{"formula": "Mo2Si2O7", "sg": "C2/m, no. 12", "xc": "a learned potential, at 300 K with vibrations, on a structure that the potential relaxed and DFT didn't", "V(300 K) from an ML potential including phonons [A^3/atom]": 11.59}